DFT results

rVV10 run on xenon (Im-3m, #229) finished: conventional cell volume (2 atoms) = 111.3 Å³, volume per atom = 55.66 Å³
PET-MAD-S 1.6 (machine-learned potential) run on ScYOsMg (F-43m) finished: conventional cell volume (Z = 4) = 326.1 Å³, volume per atom = 20.38 Å³
r2SCAN meta-GGA run on ZrMo2CN2 (I4mm) finished: conventional cell volume (Z = 2) = 133.6 Å³
PET-OMat-S+D3(BJ) (machine-learned potential) run on W4S6TeSe (P1) finished: conventional cell volume = 227.1 Å³, number of formula units Z = 1, volume per atom = 18.93 Å³
r2SCAN meta-GGA run on AuMo (Pmmn, #59) finished: conventional cell volume = 66.36 Å³, number of atoms in the cell = 4
r2SCAN meta-GGA run on Ba2Cu2P2Te2O13 (C2/c) finished: conventional cell volume (Z = 4) = 1179 Å³
r2SCAN meta-GGA run on Rh2BeO4 (Fd-3m, #227) finished: conventional cell volume (Z = 8) = 535.4 Å³, volume per atom = 9.560 Å³
AM05 run on MgCaC3 (Pmn21, #31) finished: conventional cell volume = 144.6 Å³, number of formula units Z = 2